Calculated properties

niobium tin platinum telluride NbSn<sub>2</sub>PtTe<sub>8</sub> (space group P2/m, no. 10) / HSE06+D3(BJ) / unit cell volume (12 atoms) 327.3 Å³
In<sub>2</sub>Al<sub>8</sub>P<sub>5</sub>Sb<sub>5</sub> (space group Cm, no. 8) / GGA-PBEsol / unit-cell volume 1036 Å³ / number of formula units Z 2
AgGaPH (space group P3m1) / GGA-PBEsol / volume of the conventional unit cell 60.79 Å³ / number of formula units Z 1
Hf<sub>2</sub>NbCo intermetallic (space group P4/mmm, no. 123) / r²SCAN / cell volume V 72.00 Å³ / number of formula units Z 1